{"formula": "CrFeNiCu", "sg": "P4mm", "xc": "PET-OMat-S (machine-learned potential)", "cell volume V (Z = 1) [Å³]": 45.45}
{"formula": "zinc monoselenide (ZnSe)", "sg": "P6_3/mmc", "xc": "DFT (LDA)", "volume of the conventional unit cell [Å³]": 71.37, "number of atoms in the cell": 4}